DFT results

crystal	symmetry	functional	remark	energy above hull [meV/atom]	states at Fermi level [per eV per atom]	unenhanced Sommerfeld coefficient [mJ/(mol K²)]	density [g/cm³]	formation energy with spin-orbit coupling [eV/atom]
Au2 Er1	I4/mmm	r2SCAN	4f levels left out	0.0	0.32	2.28	15.36	-0.963